With PBEsol, we obtain for antifluorite sodium oxide a cell volume of 169.0 Å³ and a number of formula units Z of 4.
Calculations on BiAuBa₂ (space group #225) with r2SCAN yield a cell volume (Z = 4) of 582.8 Å³.
Calculations on CrMoC₂ (space group #164) with LAK yield a cell volume of 38.65 Å³, a number of atoms in the cell of 4 and a volume per atom of 9.661 Å³.
Calculations on Ni₆Fe (space group #148) with EAM (force field) yield a cell volume (hexagonal axes, Z = 3) of 223.7 Å³ and a volume per atom of 10.65 Å³.
Calculations on HfBa₃O₅ (space group #25) with r2SCAN yield a cell volume (Z = 1) of 161.7 Å³ and a volume per atom of 17.97 Å³.
Calculations on W₄Nb₅ (space group #164) with r2SCAN yield a cell volume (9 atoms) of 151.7 Å³.
With PBE, we obtain for NbTaS₆ (space group #6) a cell volume of 160.2 Å³, a number of formula units Z of 1 and a volume per atom of 20.02 Å³.
With PBEsol, we obtain for KF (space group Fm-3m) a cell volume (8 atoms) of 148.2 Å³.
With r2SCAN+U, we obtain for FeKRb₂F₅ (space group #56) a cell volume (36 atoms) of 697.7 Å³.
Calculations on Nb₂Sn₂O₇ (space group #7) with r2SCAN yield a cell volume of 317.0 Å³ and a number of formula units Z of 2.
Calculations on Cd₃BeS₄ (space group #121) with vdW-DF3-opt1 yield a cell volume (16 atoms) of 348.4 Å³.
With PBE, we obtain for GaAlAg₂Te₄ (space group #82) a cell volume of 504.5 Å³ and a number of formula units Z of 2.
Calculations on Mo₂TaTe₆ (space group #12) with rVV10 yield a cell volume (18 atoms) of 490.9 Å³.
Calculations on Al₄Te₃S (space group #8) with r2SCAN+D3(BJ)-ATM yield a cell volume of 470.0 Å³ and a number of atoms in the cell of 16.
Calculations on PbZnPt₃Sb (space group #38) with r2SCAN yield a cell volume (24 atoms) of 474.0 Å³.
Calculations on Nb₂LiKO₆ (space group #146) with MACE-MPA-0+D3(BJ) (machine-learned potential) yield a cell volume (hexagonal axes, 30 atoms) of 380.0 Å³.
With SevenNet-l3i5 (machine-learned potential), we obtain for W₂Co₄Si₃Ge (space group #38) a cell volume of 255.1 Å³ and a number of atoms in the cell of 20.
With r2SCAN+rVV10, we obtain for La₄PSe₃ (space group #65) a cell volume of 448.3 Å³ and a number of atoms in the cell of 16.
Calculations on ZnBr₂ (zinc bromide) (space group #122) with PET-OMAD-S (machine-learned potential) yield a cell volume (Z = 4) of 354.2 Å³.
Calculations on MoScMgNaO₆ (space group #4) with r2SCAN yield a cell volume of 214.8 Å³ and a number of atoms in the cell of 20.
Calculations on BiInLiCs (space group #160) with PET-OMAD-S (machine-learned potential) yield a cell volume (hexagonal axes, 12 atoms) of 429.0 Å³.
With r2SCAN+rVV10, we obtain for LaTlTe₂ (space group #166) a cell volume (hexagonal axes, 12 atoms) of 449.9 Å³ and a volume per atom of 37.49 Å³.
Calculations on YLiS₂ (space group #141) with PBEsol yield a cell volume of 317.1 Å³ and a number of formula units Z of 4.
Calculations on Zr4C3 (space group Cmmm) with PBEsol yield a cell volume (Z = 2) of 203.6 Å³ and a volume per atom of 14.55 Å³.
Calculations on tetragonal FeTe (space group P4/nmm) with rev-vdW-DF2 yield a cell volume (4 atoms) of 84.58 Å³ and a volume per atom of 21.14 Å³.
With r2SCAN+rVV10, we obtain for PbRh₃B₂ (space group #166) a cell volume (hexagonal axes) of 490.7 Å³ and a number of atoms in the cell of 36.
With r2SCAN+rVV10, we obtain for Be₃HCl₅ (space group #9) a cell volume (Z = 4) of 792.4 Å³ and a volume per atom of 22.01 Å³.
With HSE06, we obtain for WNi2 (space group Cmcm) a cell volume (12 atoms) of 144.1 Å³.
With PET-MAD-S 1.6 (machine-learned potential), we obtain for FrAuSe (space group Cmcm) (remark: doubtful: it relaxed to a cell whose proportions differ from the given one's by over 8%) a cell volume (12 atoms) of 467.3 Å³ and a volume per atom of 38.94 Å³.
Calculations on KAs₄O₆Cl (space group #191) with MS2 yield a cell volume (12 atoms) of 216.1 Å³.
Calculations on CaO₂ (calcium peroxide) (space group #15) with MACE-MPA-0 (machine-learned potential) yield a cell volume (12 atoms) of 155.1 Å³ and a volume per atom of 12.92 Å³.
With PBE, we obtain for Al₅P₂As₃ (space group #160) a cell volume (hexagonal axes) of 672.9 Å³ and a number of formula units Z of 3.